{"compound": "PuCsGeSe3", "space_group": "#11", "method": "r2SCAN+rVV10", "abs(m_spin) on Pu (SOC) [μB]": 4.63, "total spin magnetic moment with spin-orbit coupling [μB per formula unit]": 4.86}
{"compound": "Cr2Eu2FrF11", "space_group": "#139", "method": "r2SCAN+U", "abs(m_spin) on Eu (SOC) [μB]": 6.73, "abs(m_spin) on Cr (SOC) [μB]": 2.47, "total spin magnetic moment with spin-orbit coupling [μB per formula unit]": 7.55}
{"compound": "FeCsI4", "space_group": "#68", "method": "r2SCAN+U+rVV10", "abs(m_spin) on Fe (SOC) [μB]": 3.81}
{"compound": "Bi2RhY", "space_group": "#139", "method": "r2SCAN+rVV10", "abs(m_spin) on Rh (SOC) [μB]": 0.45, "total spin magnetic moment with spin-orbit coupling [μB per formula unit]": 0.49}
{"compound": "Pu3UCe2P6", "space_group": "#12", "method": "DFT-r2SCAN", "abs(m_spin) on Ce (SOC) [μB]": 0.78, "abs(m_spin) on U (SOC) [μB]": 2.02, "abs(m_spin) on Pu (SOC) [μB]": 4.47, "total spin magnetic moment with spin-orbit coupling [μB per formula unit]": 18.46}
{"compound": "PuY2K3S6", "space_group": "#12", "method": "r2SCAN+rVV10", "abs(m_spin) on Pu (SOC) [μB]": 4.55, "total spin magnetic moment with spin-orbit coupling [μB per formula unit]": 4.86}
{"compound": "Cs2NbI4Br2", "space_group": "I4/mmm", "method": "r2SCAN+rVV10", "abs(m_spin) on Nb (SOC) [μB]": 0.66}
{"compound": "TiCsPo2", "space_group": "#15", "method": "r2SCAN+rVV10", "abs(m_spin) on Ti (SOC) [μB]": 1.00}
{"compound": "WLiSb2O8", "space_group": "#65", "method": "r2SCAN+U", "abs(m_spin) on W (SOC) [μB]": 0.39}
{"compound": "NpNa2KF6", "space_group": "#146", "method": "DFT-r2SCAN", "abs(m_spin) on Np (SOC) [μB]": 3.28, "total spin magnetic moment with spin-orbit coupling [μB per formula unit]": 3.87}
{"compound": "PaOAt2", "space_group": "R3m", "method": "r2SCAN+rVV10", "abs(m_spin) on Pa (SOC) [μB]": 0.60, "total spin magnetic moment with spin-orbit coupling [μB per formula unit]": 0.97}
{"compound": "FeNpC2", "space_group": "#38", "method": "DFT-r2SCAN", "abs(m_spin) on Np (SOC) [μB]": 3.03, "abs(m_spin) on Fe (SOC) [μB]": 1.58}